## LiCrW2O8 (space group C2/c), at 600 K
r²SCAN+U results
cubic anharmonic force as a percentage of the harmonic force at classical thermal displacements: 19
four-phonon share of heat-carrying phonon scattering in per cent: 13
Wigner coherence term as a percentage of total κL: 24

## mullite-type YMn2O5
r²SCAN+U results
1D u_rms(Y) at 0 K: 0.034 Å
1D u_rms(Mn) at 0 K: 0.035 Å
1D u_rms(O) at 0 K: 0.052 Å

## Zn4MnSe4S (space group Imm2, #44)
r2SCAN meta-GGA results
principal EFG component Vzz at the Mn site: 1.51 ×10²¹ V/m²
asymmetry parameter η of the Mn EFG tensor: 0.33
magnitude of e²qQ/h at the Mn site: 12.0 MHz
highest zero-field quadrupole resonance frequency of the Mn nuclei: 3.54 MHz
principal EFG component Vzz at the S site: 2.67 ×10²¹ V/m²
asymmetry parameter η of the S EFG tensor: 0.51

## BaPt3Ge2 (space group P6/mmm, #191), (11-22) face
r2SCAN meta-GGA results
remark: perhaps lowered by a distortion
specific surface energy: 0.53 J m-2

## CrNiIr2 (space group Pmmm, #47)
r2SCAN meta-GGA results
real part of the dielectric function at 633 nm: -13
optical dielectric constant (imaginary part, 633 nm): 35

## ZnInVCl6 (space group C2, #5)
HSE06 hybrid DFT results
maximum absolute site-projected moment within V spheres: 1.75 μB

## SiO2 (space group P1)
r2SCAN meta-GGA results
formation energy relative to the convex hull: 7 meV atom⁻¹
cohesive energy per atom: 6.46 eV/atom
density: 2.25 g/cm3
experiment: SiO2 (hexagonal): density 2650 kg/m³ (298 K); SiO2 (phase not stated): cohesive energy 424 kcal/mol

## La2ScHfPt2 (space group Ibam)
r2SCAN meta-GGA results
magnitude of e²qQ/h at the Sc site: 12.1 MHz
highest zero-field quadrupole resonance frequency of the Sc nuclei: 2.56 MHz

## CuCoZrS4 (space group Imma, #74)
r2SCAN meta-GGA results
magnitude of e²qQ/h at the Co site: 13.3 MHz
highest zero-field quadrupole resonance frequency of the Co nuclei: 2.84 MHz
principal EFG component Vzz at the Zr site: 3.63 ×10²¹ V/m²
asymmetry parameter η of the Zr EFG tensor: 0.26
magnitude of e²qQ/h at the Zr site: 15.5 MHz
highest zero-field quadrupole resonance frequency of the Zr nuclei: 4.58 MHz

## BaSn(SO4)2 (space group P-3, #147)
r2SCAN meta-GGA results
remark: has imaginary modes; without LO-TO splitting
top zone-centre optical mode: 1165 cm^-1

## Mg2Be2ON2 (space group R-3m, #166)
GW (G0W0@r²SCAN) results
calculated VBM–CBM gap: 6.49 eV

## Fd-3m ZnGa2O4(100) on P4mm PbTiO3(210)
r²SCAN+rVV10 with HSE06 band edges results
ΔEv (ZnGa2O4 relative to PbTiO3): -1.56 eV
ΔEc (ZnGa2O4 relative to PbTiO3): -0.00169 eV